Simulation summary

Task: estimate the PBEsol result for CdPb3F8 in Pm-3m, cubic.
Answer: formation energy -2.30 eV per atom

Task: estimate the r²SCAN result for Hg2GeO4 in Fddd, orthorhombic.
Answer: formation energy -1.01 eV per atom

Task: estimate the PBEsol result for NaTlO2 in R-3m, rhombohedral.
Answer: formation energy -1.15 eV per atom

Task: estimate the r²SCAN result for Pa2NiPTe in P63/mmc, hexagonal.
Answer: formation energy -1.02 eV per atom

Q: What does PBEsol+D3(BJ) give for Cu3OI in Pm-3m, cubic?
A: The formation energy is -0.08 eV per atom.

Q: What does PBE give for CrCoNiGa in F-43m?
A: The formation energy is -0.11 eV per atom.

Task: estimate the r²SCAN result for Mg3Ag8Ga5 in Pm-3m.
Answer: formation energy -0.05 eV per atom

Task: estimate the r²SCAN result for epsilon-titanium hydride in I4/mmm, tetragonal.
Answer: formation energy -0.55 eV per atom
Experimentally, it has a formation enthalpy of -144.3 kJ/mol (298.15 K).